First-principles data

formula & symmetry & method & remark & result \\
\hline
BaGe$_2$ & P-3m1, #164 & WC & - & unit-cell volume 82.79 Å³; number of atoms in the cell 3 \\
SnS$_2$ & Ibam, #72 & r2SCAN+rVV10 & - & unit-cell volume 348.2 Å³; number of formula units Z 4 \\
La$_2$Ni$_2$Sn & P2/m, #10 & PBEsol & - & unit-cell volume (Z = 1) 109.7 Å³ \\
KTl$_2$NbTe$_4$ & I-42m, #121 & r2SCAN+rVV10 & - & unit-cell volume (Z = 2) 576.8 Å³ \\
K$_3$Nb$_3$O$_6$(BO$_3$)$_2$ & P31m, #157 & r2SCAN & - & unit-cell volume (20 atoms) 265.2 Å³ \\
Ba$_2$SrWO$_6$ & Fm-3m, #225 & r2SCAN & - & unit-cell volume (40 atoms) 638.4 Å³; volume per atom 15.96 Å³ \\
CoPt$_4$Cu$_5$ & P-1, #2 & r2SCAN & - & unit-cell volume (Z = 1) 131.5 Å³ \\
GdCd$_4$O(BO$_3$)$_3$ & Cm, #8 & HSEsol & - & unit-cell volume 421.9 Å³; number of formula units Z 2; volume per atom 11.72 Å³ \\
CsTl$_4$Cl$_5$ & P4/m, #83 & r2SCAN+rVV10 & - & unit-cell volume (Z = 1) 287.0 Å³; volume per atom 28.70 Å³ \\
TaO2 & Pa-3 & r2SCAN & - & unit-cell volume 128.4 Å³; number of formula units Z 4 \\
Si-III & - & LDA & - & unit-cell volume (16 atoms) 282.3 Å³ \\
TlLaSe2 & R-3m & HSEsol & - & unit-cell volume (hexagonal axes) 373.4 Å³; number of formula units Z 3 \\
TaNbO$_5$ & I4mm, #107 & PET-OMAD-S+D3(BJ) (machine-learned potential) & - & unit-cell volume (14 atoms) 261.5 Å³ \\
BaCdSbF & P4/nmm & r2SCAN+rVV10 & - & unit-cell volume (8 atoms) 203.9 Å³ \\
Rh$_2$TaIn & Fm-3m, #225 & r2SCAN & - & unit-cell volume 258.2 Å³; number of atoms in the cell 16 \\
ordered TiSi$_{0.5}$Ge$_{0.5}$O$_4$ & Pmma, #51 & PBEsol & - & unit-cell volume 229.9 Å³; number of atoms in the cell 24 \\
ordered Hg$_{0.75}$Cd$_{0.25}$Se$_{0.5}$Te$_{0.5}$ & R3m, #160 & LDA & - & unit-cell volume (hexagonal axes, 24 atoms) 740.6 Å³ \\
Zr$_6$GeSb & Pm-3, #200 & PBEsol & - & unit-cell volume (Z = 1) 164.6 Å³ \\
Sn2GeSi & R3m & PBEsol & - & unit-cell volume (hexagonal axes) 331.6 Å³; number of formula units Z 3 \\
CaPt$_3$B & P4mm, #99 & r2SCAN & - & unit-cell volume 78.53 Å³; number of formula units Z 1; volume per atom 15.71 Å³ \\
TaTe4 & P4/mcc & PBEsol & - & unit-cell volume (Z = 2) 287.8 Å³ \\
VMoCSi & P3m1 & r2SCAN & - & unit-cell volume 47.42 Å³; number of formula units Z 1 \\
Ta4Co2C & Fd-3m & r2SCAN & - & unit-cell volume 1571 Å³; number of formula units Z 16 \\
orthorhombic GeS & Pnma & vdW-DF2 & - & unit-cell volume 204.1 Å³; number of atoms in the cell 8; volume per atom 25.52 Å³ \\
SrLa$_2$Hg$_3$ & P4/mmm, #123 & PBEsol & - & unit-cell volume 174.0 Å³; number of formula units Z 1; volume per atom 29.00 Å³ \\
2H-CuAlO2 & P63/mmc & rigid-ion Morse (force field) & - & unit-cell volume 78.72 Å³; number of atoms in the cell 8 \\
LaMg$_3$N$_3$ & P-31m, #162 & r2SCAN & - & unit-cell volume 205.2 Å³; number of formula units Z 2 \\
SrPbZnO2ICl & Cm & HISS+SOC & - & unit-cell volume (Z = 2) 329.3 Å³; volume per atom 23.52 Å³ \\
MgTaO$_3$ & Cmcm, #63 & r2SCAN & - & unit-cell volume 305.1 Å³; number of atoms in the cell 20; volume per atom 15.26 Å³ \\
sudovikovite (PtSe$_2$) & - & rev-vdW-DF2 & - & unit-cell volume 61.63 Å³; number of atoms in the cell 3; volume per atom 20.54 Å³ \\
C$_7$H$_6$BrN$_3$O$_4$S$_2$ & P1, #1 & rVV10 & doubtful: the cell isn't fully relaxed & unit-cell volume (23 atoms) 263.4 Å³ \\
Hf$_2$SnS$_2$Se$_4$ & Cm, #8 & SevenNet-l3i5+D3(BJ) (machine-learned potential) & - & unit-cell volume (18 atoms) 430.6 Å³ \\